DFT results

Calculations on Zr$_2$SeS$_2$ [C2/m, no. 12] with DFT-r2SCAN yield a conventional cell volume (20 atoms) of 430.2 Å³.
With r2SCAN+rVV10, we obtain for SnIn4S7 [P-3m1] a conventional cell volume (12 atoms) of 272.3 Å³.
Calculations on BeBrF [C222$_1$, no. 20] with r2SCAN+rVV10 yield a conventional cell volume (12 atoms) of 207.1 Å³ and a volume per atom of 17.26 Å³.
Calculations on PtPd$_5$Cr$_2$ [I4/mmm, no. 139] with DFT-r2SCAN (remark: not the ground state) yield a conventional cell volume (16 atoms) of 235.6 Å³.